{"compound": "rhombohedral PbZn3Se3Te", "space_group": "R3m", "method": "r²SCAN", "unit cell volume (hexagonal axes) [Å³]": 665.6, "number of atoms in the cell": 24, "volume per atom [Å³]": 27.73}
{"compound": "TlGaSeTe", "space_group": "P-6m2", "method": "DFT-LDA", "unit cell volume [Å³]": 236.1, "number of formula units Z": 2, "volume per atom [Å³]": 29.51}